First-principles data

[r2SCAN] TiNbZn6 in P4/mmm, No. 123: absolute value of the nuclear quadrupole coupling constant of niobium = 4.66 MHz, position of the highest-frequency peak in the niobium NQR spectrum = 0.777 MHz
[r2SCAN+rVV10] C13H19NO in Cc, No. 9: absolute value of the nuclear quadrupole coupling constant of nitrogen = 3.55 MHz, position of the highest-frequency peak in the nitrogen NQR spectrum = 2.70 MHz
[r2SCAN+U+rVV10] RbCaMn2I8 in P-3, No. 147: absolute value of the nuclear quadrupole coupling constant of calcium = 0.425 MHz, position of the highest-frequency peak in the calcium NQR spectrum = 0.091 MHz, main component Vzz of the EFG tensor at Mn = -0.56 ×10²¹ V/m², manganese electric field gradient (EFG) asymmetry parameter = 0.00, absolute value of the nuclear quadrupole coupling constant of manganese = 4.44 MHz, position of the highest-frequency peak in the manganese NQR spectrum = 1.33 MHz
[r2SCAN] LaTi2Rh2 in I4/mmm, No. 139: absolute value of the nuclear quadrupole coupling constant of titanium = 24.7 MHz, position of the highest-frequency peak in the titanium NQR spectrum = 5.30 MHz, main component Vzz of the EFG tensor at Rh = -9.99 ×10²¹ V/m², rhodium electric field gradient (EFG) asymmetry parameter = 0.00
[r2SCAN] Sr2LaSi4 in Immm: absolute value of the nuclear quadrupole coupling constant of lanthanum = 14.2 MHz, position of the highest-frequency peak in the lanthanum NQR spectrum = 2.91 MHz
[r2SCAN+rVV10] ordered Cs0.5Li0.5AgCl2 in I-42m, No. 121: absolute value of the nuclear quadrupole coupling constant of chlorine = 17.4 MHz, position of the highest-frequency peak in the chlorine NQR spectrum = 9.11 MHz
[r2SCAN] LaMg2Ag2In2 in R-3m, No. 166: absolute value of the nuclear quadrupole coupling constant of magnesium = 1.29 MHz, position of the highest-frequency peak in the magnesium NQR spectrum = 0.388 MHz, main component Vzz of the EFG tensor at Ag = 3.14 ×10²¹ V/m², silver electric field gradient (EFG) asymmetry parameter = 0.00, main component Vzz of the EFG tensor at In = 0.27 ×10²¹ V/m², indium electric field gradient (EFG) asymmetry parameter = 0.00
[r2SCAN] BaMnAsF in P4/nmm, No. 129: absolute value of the nuclear quadrupole coupling constant of manganese = 17.1 MHz, position of the highest-frequency peak in the manganese NQR spectrum = 5.14 MHz, main component Vzz of the EFG tensor at As = -2.29 ×10²¹ V/m², arsenic electric field gradient (EFG) asymmetry parameter = 0.00, absolute value of the nuclear quadrupole coupling constant of arsenic = 17.2 MHz, position of the highest-frequency peak in the arsenic NQR spectrum = 8.60 MHz
[r2SCAN+rVV10] Ba2SrMgO in P4/mmm, No. 123: absolute value of the nuclear quadrupole coupling constant of strontium = 101 MHz, position of the highest-frequency peak in the strontium NQR spectrum = 16.8 MHz, main component Vzz of the EFG tensor at Mg = 0.85 ×10²¹ V/m², magnesium electric field gradient (EFG) asymmetry parameter = 0.00, absolute value of the nuclear quadrupole coupling constant of magnesium = 4.11 MHz, position of the highest-frequency peak in the magnesium NQR spectrum = 1.23 MHz
[r2SCAN] BaCaCu2P2 in P-3m1: absolute value of the nuclear quadrupole coupling constant of calcium = 0.449 MHz, position of the highest-frequency peak in the calcium NQR spectrum = 0.096 MHz, main component Vzz of the EFG tensor at Cu = 11.6 ×10²¹ V/m², copper electric field gradient (EFG) asymmetry parameter = 0.00, absolute value of the nuclear quadrupole coupling constant of copper = 61.7 MHz, position of the highest-frequency peak in the copper NQR spectrum = 30.8 MHz
[r2SCAN] Ba2Mg3AlSn4 in P-4m2, No. 115: absolute value of the nuclear quadrupole coupling constant of aluminum = 2.49 MHz, position of the highest-frequency peak in the aluminum NQR spectrum = 0.748 MHz
[r2SCAN+rVV10] NaGaP2Se6 in P-31c, No. 163: absolute value of the nuclear quadrupole coupling constant of gallium = 5.11 MHz, position of the highest-frequency peak in the gallium NQR spectrum = 2.55 MHz, main component Vzz of the EFG tensor at P = 0.035 ×10²¹ V/m², phosphorus electric field gradient (EFG) asymmetry parameter = 0.00, main component Vzz of the EFG tensor at Se = 45.2 ×10²¹ V/m², selenium electric field gradient (EFG) asymmetry parameter = 0.57
[r2SCAN] CaEu2Ag3Pb3 in P-6m2: absolute value of the nuclear quadrupole coupling constant of europium = 24.7 MHz, position of the highest-frequency peak in the europium NQR spectrum = 7.41 MHz
[r2SCAN+rVV10] C4H6O2N2 in P21/c: absolute value of the nuclear quadrupole coupling constant of nitrogen = 3.42 MHz, position of the highest-frequency peak in the nitrogen NQR spectrum = 2.97 MHz
[r2SCAN+U] ZnMnP2O7 in P21/c, No. 14: absolute value of the nuclear quadrupole coupling constant of manganese = 25.8 MHz, position of the highest-frequency peak in the manganese NQR spectrum = 7.07 MHz
[r2SCAN] LaNiSi in I41md, No. 109: absolute value of the nuclear quadrupole coupling constant of nickel = 24.5 MHz, position of the highest-frequency peak in the nickel NQR spectrum = 12.4 MHz, main component Vzz of the EFG tensor at Si = 1.53 ×10²¹ V/m², silicon electric field gradient (EFG) asymmetry parameter = 0.29